DFT results

Within anisotropic Eliashberg theory in PBEsol, with spin-orbit coupling, intermetallic Hf2Nb9Tc (Pmm2, No. 25) is found to have a Tc within anisotropic Migdal-Eliashberg theory (SOC included) of 12.8 K.